* BaZn2Al [R-3m]: vdW-DF3-opt2 cell volume V (hexagonal axes) 294.2 Å³, number of formula units Z 3